According to rVV10, CsErZnTe3 (#63) has a volume of the unit cell of 866.2 Å³ and a number of atoms in the cell of 24. According to MACE-MPA-0 (machine-learned potential), NiCo2Ge2 (#187) (remark: not the ground state) has a volume of the unit cell of 64.85 Å³, a number of formula units Z of 1 and a volume per atom of 12.97 Å³. According to DFT-r2SCAN, RaCr2Bi2 (I4/mmm) has a volume of the unit cell (10 atoms) of 302.7 Å³. At the PET-MAD-S 1.6 (machine-learned potential) level, Hg3STe2 (#44) shows a volume of the unit cell of 385.4 Å³ and a number of formula units Z of 2. According to SevenNet-l3i5 (machine-learned potential), CdMg2O3 (#156) has a volume of the unit cell (Z = 1) of 82.86 Å³. According to DFT-r2SCAN, Na2HfSeO6 (#148) has a volume of the unit cell (hexagonal axes) of 326.8 Å³ and a number of formula units Z of 3. At the DFT-r2SCAN level, Ti4Cu2P3 (Amm2) shows a volume of the unit cell of 244.8 Å³ and a number of atoms in the cell of 18. According to DFT-r2SCAN, MnIr2 (#71) has a volume of the unit cell (6 atoms) of 82.92 Å³ and a volume per atom of 13.82 Å³. At the DFT-PBEsol level, EuIn2 (#74) shows a volume of the unit cell (Z = 4) of 320.9 Å³. According to r2SCAN+D3(BJ), gallium(I) bromide (#12) has a volume of the unit cell of 253.6 Å³ and a number of atoms in the cell of 8. According to DFT-r2SCAN, strontium polonide (#225) has a volume of the unit cell of 322.4 Å³ and a number of atoms in the cell of 8. According to DFT-r2SCAN, Ca2CdZnSe4 (#25) has a volume of the unit cell of 242.2 Å³, a number of formula units Z of 1 and a volume per atom of 30.28 Å³. At the DFT-HSE06 level, BaIn2AgZn (#107) shows a volume of the unit cell of 265.2 Å³, a number of atoms in the cell of 10 and a volume per atom of 26.52 Å³. At the DFT-PBEsol level, Sn7C (#215) shows a volume of the unit cell (8 atoms) of 234.2 Å³. According to DFT-PBEsol, In2Ga2GeO8 (C2/m) has a volume of the unit cell of 325.2 Å³ and a number of atoms in the cell of 26. At the rigid-ion Morse (force field) level, tin dioxide (#61) shows a volume of the unit cell (Z = 8) of 298.4 Å³. At the DFT-PBE level, K3Zn2HgSb3 (#155) shows a volume of the unit cell (hexagonal axes, Z = 3) of 922.4 Å³. According to DFT-r2SCAN, KNaBeGeF6 (R3) has a volume of the unit cell (hexagonal axes) of 477.3 Å³, a number of atoms in the cell of 30 and a volume per atom of 15.91 Å³. According to DFT-PBEsol, Mg4SnO5 (#79) has a volume of the unit cell (20 atoms) of 229.7 Å³. At the DFT-r2SCAN level, Cu2HgSnS2TeSe (#8) shows a volume of the unit cell of 388.2 Å³ and a number of atoms in the cell of 16. According to DFT-PBE, MnFe2CoPd8 (#25) has a volume of the unit cell of 173.5 Å³ and a number of atoms in the cell of 12. At the HSE06+D3(BJ) level, 1T-vanadium disulfide shows a volume of the unit cell (3 atoms) of 49.45 Å³ and a volume per atom of 16.48 Å³. According to PBE0, Ce3Ga3Ge2O10S3 (#190) has a volume of the unit cell (42 atoms) of 658.1 Å³ and a volume per atom of 15.67 Å³. At the DFT (LDA) level, fluorite-type SiO2 (Fm-3m) shows a volume of the unit cell (12 atoms) of 92.31 Å³.